Computed values

Formula & Space group & Functional & λ_dip (reflectance) [nm] & R_min at the reflectivity dip [%] \\
\hline
Al1 Mn2 O6 & P-31m, trigonal & r²SCAN+U & 620 & 17 \\
antiperovskite Mn3AgN & - & r²SCAN & 480 & 42 \\
MgCuGa5 & P4/mmm & r²SCAN & 570 & 77 \\
Cu6 K1 P2 & P4/mmm, tetragonal & r²SCAN & 600 & 38 \\
Mg23 Sn1 Y6 & Fm-3m, cubic & r²SCAN & 670 & 60 \\
cubic Laves phase HoIr2 & - & r²SCAN & 520 & 62 \\
Ca2 Ga5 Zn3 & Ibam, orthorhombic & r²SCAN & 450 & 56 \\
Ag1 Co1 Zr2 & P4/mmm, tetragonal & r²SCAN & 440 & 39 \\
Ga1 Mg4 Sn1 & C2/m, monoclinic & r²SCAN & 690 & 69 \\
niobium indium carbide (Nb2InC) & R-3m, rhombohedral & r²SCAN & 520 & 47 \\
Sc2AgIn3 & Pmm2 & r²SCAN & 470 & 45 \\
Ag1 Al3 & R-3m, rhombohedral & r²SCAN & 550 & 78 \\
Fe1 La1 & R-3m, rhombohedral & r²SCAN+rVV10 & 580 & 54 \\
Ag1 As1 Rh1 Sr1 & P4/nmm, tetragonal & r²SCAN & 390 & 34 \\
Al1 Mg4 Sr5 & P4/mmm, tetragonal & r²SCAN & 660 & 53 \\
P1 Sc3 Se2 & Immm, orthorhombic & r²SCAN & 600 & 18 \\
Co4 Ti1 Zr1 & F-43m, cubic & r²SCAN & 560 & 56 \\
Ge5 Ir2 La5 & C2/m, monoclinic & r²SCAN & 550 & 43 \\
Mg2ScNb3N6 & C2/m & r²SCAN & 480 & 25 \\
P1 S2 Se3 Th6 & C2/m, monoclinic & r²SCAN+rVV10 & 410 & 15 \\
Hf1 N4 Ta2 & Cmcm, orthorhombic & r²SCAN & 460 & 22 \\
Al2 Ca3 Cu6 & Im-3m, cubic & r²SCAN & 420 & 45 \\
Al4 Ir1 La1 Pd2 & R-3m, rhombohedral & r²SCAN & 600 & 48 \\
C2 In1 P1 V4 & P-6m2, hexagonal & r²SCAN & 670 & 49 \\